SrLaON in R3m / r2SCAN / k²_max (thickness-shear mode): 21.4 % / largest effective e31 of a substrate-clamped film: 2.27 C m⁻² / maximum energy harvesting figure of merit: 13.0 GPa
Bi2Ge2Te5 in R3m / r2SCAN+rVV10 and r2SCAN / k²_max (thickness-shear mode): 3.9 % / largest effective e31 of a substrate-clamped film: 0.80 C m⁻² / maximum energy harvesting figure of merit: 1.1 GPa